Calculated properties

## t-LaVO4
DFT (r2SCAN) results
field gradient Vzz (La): 0.095 ×10²¹ V/m²
field gradient's asymmetry (La): 0.00
quadrupole coupling size (La): 0.474 MHz
highest NQR line (La): 0.102 MHz
field gradient Vzz (V): -4.59 ×10²¹ V/m²
field gradient's asymmetry (V): 0.00